First-principles data

When W on Ta's site in monoclinic RbTaO3 (C2/m) (site 4i at 0.26 0 0.7) is calculated with r2SCAN with HSE06 band edges, the unpaired-spin count for q = +1 is 0.00, the unpaired-spin count for q = 0 is 1 and the unpaired-spin count for q = -1 is 0.00.
We ran r2SCAN with HSE06 band edges on Mo_W in triclinic tungsten trioxide (Wyckoff site 2i, x = 0.26, y = 0.03, z = 0.78) and found that its unpaired-spin count for q = +3 is 1, its unpaired-spin count for q = +2 is 0.00 and its unpaired-spin count for q = 0 is 0.00.
We ran r2SCAN with HSE06 band edges on Va_Ti in tetragonal Mg3 N4 Sr1 Ti1 (I41/a) and found that its unpaired-spin count for q = +4 is 0.00, its unpaired-spin count for q = +3 is 1, its unpaired-spin count for q = +2 is 0.00, its unpaired-spin count for q = +1 is 1, its unpaired-spin count for q = 0 is 0.00 and its unpaired-spin count for q = -1 is 3.
We ran r2SCAN with HSE06 band edges on Va_Se in monoclinic Ag1 Al1 S1 Se1 (Cc) and found that its unpaired-spin count for q = +2 is 0.00, its unpaired-spin count for q = 0 is 0.00 and its unpaired-spin count for q = -1 is 1.
When Va_Te in orthorhombic Ba1 S3 Te1 (Pnma) is calculated with r2SCAN+rVV10 with HSE06 band edges, the unpaired-spin count for q = +2 is 0.00, the unpaired-spin count for q = +1 is 1, the unpaired-spin count for q = 0 is 0.00, the unpaired-spin count for q = -2 is 0.00 and the unpaired-spin count for q = -4 is 0.00.
We ran r2SCAN with HSE06 band edges on Al on Si's site in Na2MgSi5O12 (P2/c) (site 2f at 0.5 0.85 0.25) (remark: further charges may be stable) and found that its unpaired-spin count for q = 0 is 1 and its unpaired-spin count for q = -1 is 0.00.
We ran r2SCAN with HSE06 band edges on N_O in triclinic K1 Na2 O9 P3 (P-1) (Wyckoff site 2i, x = 0.15, y = 0.87, z = 0.35) and found that its unpaired-spin count for q = 0 is 1 and its unpaired-spin count for q = -1 is 0.00.
We ran r2SCAN+rVV10 with HSE06 band edges on As_Se in orthorhombic Se1 Si2 (Cmcm) and found that its unpaired-spin count for q = 0 is 1 and its unpaired-spin count for q = -1 is 0.00.
We ran r2SCAN with HSE06 band edges on I_Ge in alpha-germanium (remark: further charges may be stable) and found that its unpaired-spin count for q = +2 is 1, its unpaired-spin count for q = +1 is 0.00, its unpaired-spin count for q = 0 is 1 and its unpaired-spin count for q = -2 is 1.
We ran r2SCAN with HSE06 band edges on Br_Se in orthorhombic Ag3 P1 Se4 (Pmn21) (Wyckoff position 2a (0, 0.81, 0.07)) and found that its unpaired-spin count for q = +1 is 0.00, its unpaired-spin count for q = 0 is 1 and its unpaired-spin count for q = -1 is 0.00.
We ran r2SCAN+rVV10 with HSE06 band edges on Sb_i in orthorhombic antimony selenide (remark: further charges may be stable; The perfect crystal gains by a distortion that a defect or a carrier set off in another calculation, so it is probably unstable at 0 K, and these numbers are for the undistorted form) and found that its unpaired-spin count for q = +3 is 0.00, its unpaired-spin count for q = +1 is 0.00 and its unpaired-spin count for q = 0 is 1.
We ran r2SCAN with HSE06 band edges on Va_Mo in orthorhombic B4 Ho1 Mo1 (Pbam) (remark: further charges may be stable) and found that its unpaired-spin count for q = -1 is 1 and its unpaired-spin count for q = -2 is 0.00.
We ran r2SCAN with HSE06 band edges on Ni_Ta in cubic Co1 O6 Sr2 Ta1 (Fm-3m) (remark: further charges may be stable) and found that its unpaired-spin count for q = -1 is 2, its unpaired-spin count for q = -2 is 3 and its unpaired-spin count for q = -3 is 2.
When La_Sr in monoclinic F7 Sr1 Ta1 (P21/m) is calculated with r2SCAN with HSE06 band edges (remark: further charges may be stable; Its formation energy is below zero at every Fermi level, so either the crystal takes up this defect in bulk, or a competing phase that would limit it isn't listed), the unpaired-spin count for q = +1 is 0.00 and the unpaired-spin count for q = 0 is 1.
We ran r2SCAN with HSE06 band edges on O_i in rhombohedral Ca2 Hf7 O16 (R-3) and found that its unpaired-spin count for q = +2 is 0.00, its unpaired-spin count for q = +1 is 1, its unpaired-spin count for q = 0 is 0.00 and its unpaired-spin count for q = -2 is 0.00.
When Va_Te in rhombohedral Mo1 O6 Te1 (R-3) is calculated with r2SCAN with HSE06 band edges (remark: further charges may be stable), the unpaired-spin count for q = +2 is 0.00, the unpaired-spin count for q = 0 is 0.00, the unpaired-spin count for q = -2 is 2 and the unpaired-spin count for q = -6 is 0.00.